First-principles data

Formula & Space group & Functional & Average volume per atom [Å³/atom] \\
\hline
CsTc$_{2}$F$_{11}$ (cesium technetium fluoride) & Ibam & r²SCAN & 18 \\